Calculated properties

GGA-PBEsol predicts that CuMn₄Te₈ [F-43m, No. 216] has a cell volume V (Z = 4) of 1248 Å³ and a volume per atom of 24.00 Å³. r²SCAN predicts that Zn₂CdMgS₄ [R3m, No. 160] has a unit cell volume (hexagonal axes) of 521.5 Å³ and a number of formula units Z of 3. rMS-RPBEl predicts that TaNi4Al5 [P4/mmm] has a unit-cell volume of 128.3 Å³ and a number of formula units Z of 1. r²SCAN gives FePbO₂ [P4/mmm, No. 123] a unit-cell volume (Z = 1) of 56.36 Å³. r2SCAN+D4 gives InSiO3 [P-31m] a cell volume (10 atoms) of 132.5 Å³. optB86b-vdW gives AlPbMn₂ [P4/mmm, No. 123] a unit cell volume of 67.16 Å³, a number of atoms in the cell of 4 and a volume per atom of 16.79 Å³. rMS-RPBEl gives Al₅NP₃As [Imm2, No. 44] a unit cell volume (20 atoms) of 375.0 Å³. r²SCAN predicts that Ni₂CoPd [F-43m, No. 216] has a unit-cell volume of 193.2 Å³ and a number of formula units Z of 4. r²SCAN predicts that β-W has a conventional cell volume (8 atoms) of 129.6 Å³ and a volume per atom of 16.20 Å³. r²SCAN gives brownmillerite In₂Ba₂O₅ a volume of the conventional unit cell (Z = 4) of 614.9 Å³. HSE gives Pd₂LaSb [Fm-3m, No. 225] a unit cell volume of 340.2 Å³ and a number of formula units Z of 4. PET-MAD-S 1.6 (machine-learned potential) predicts that CrB-type NiB has a conventional cell volume (8 atoms) of 63.06 Å³.